hexagonal HfZr₂O₃ in P-62m
functional: DFT-r2SCAN
cell volume: 152.4 Å³
number of atoms in the cell: 12

2H-tungsten telluride
functional: rVV10
cell volume: 160.9 Å³
number of atoms in the cell: 6

Bi(CO3)F in P-6m2
functional: DFT-r2SCAN
cell volume: 99.36 Å³
number of formula units Z: 1

rhombohedral NaBiSTe in R3m
functional: SevenNet-0 (machine-learned potential)
cell volume (hexagonal axes, Z = 3): 346.9 Å³

hexagonal ScNiAl in P-62m
functional: DFT-r2SCAN
cell volume (Z = 3): 141.6 Å³

monoclinic Zr₂NbWN₄ in C2/m
functional: DFT-PBEsol
cell volume: 173.9 Å³
number of atoms in the cell: 16
volume per atom: 10.87 Å³

graphite (C) in P63/mmc
functional: rVV10
cell volume: 35.74 Å³
number of atoms in the cell: 4
volume per atom: 8.935 Å³

calcite-type VBO3 in R-3c
functional: r2SCAN+U
cell volume (hexagonal axes): 270.0 Å³
number of formula units Z: 6

Cs6O2ClBr in Cmmm
functional: DFT-HSE06
cell volume: 755.0 Å³
number of formula units Z: 2

TiCoIrPt in P4222
functional: DFT-r2SCAN
cell volume: 229.9 Å³
number of formula units Z: 4

FeAu2Ni in P4/mmm
functional: MACE-MPA-0 (machine-learned potential)
remark: not the ground state
cell volume (4 atoms): 59.78 Å³

monoclinic FeCoNiAu₃ in Pm
functional: DFT-r2SCAN
cell volume (Z = 1): 86.89 Å³
volume per atom: 14.48 Å³